Computed values

Formula & Method & Remark & Allen-Feldman thermal conductivity (100 K) [W/(m K)] & Allen-Feldman thermal conductivity (150 K) [W/(m K)] & Allen-Feldman thermal conductivity (200 K) [W/(m K)] & Allen-Feldman thermal conductivity (250 K) [W/(m K)] & Allen-Feldman thermal conductivity (400 K) [W/(m K)] & Allen-Feldman thermal conductivity (500 K) [W/(m K)] \\
\hline
GeTeS glass (atomic ratio Ge:Te:S = 36:39:25) & r2SCAN+rVV10 & a learned potential made the glass; this method failed its lab check; its conductivities tend to be low & 0.129 & 0.137 & 0.140 & 0.142 & 0.144 & 0.144 \\